{"compound": "CoPd4Zn", "space_group": "P4/mmm", "method": "rVV10", "remark": "another spin order may be lower", "total spin moment per formula unit [μB]": 2.72}